Computed values

LiRe4O12 (space group I4/mmm) / r2SCAN / unit cell volume 409.4 Å³ / number of atoms in the cell 34
Mg5S2Se2Te (space group R3m) / PBE / cell volume (hexagonal axes) 799.2 Å³ / number of formula units Z 3 / volume per atom 26.64 Å³
HfTi2Ta2C4As (space group P63/mmc) / PBEsol / volume of the conventional unit cell 238.6 Å³ / number of formula units Z 2 / volume per atom 11.93 Å³
CsHgSb (space group R3m) / r2SCAN / unit cell volume (hexagonal axes, Z = 3) 387.2 Å³